Simulation summary

DFT-r2SCAN predicts that Ac2BiO2 (I4/mmm) has a total magnetic moment of 0.00 μB per formula unit.

HSEsol predicts that Ca6N2Te3 (R-3c) has a total magnetic moment of 0.00 μB per formula unit.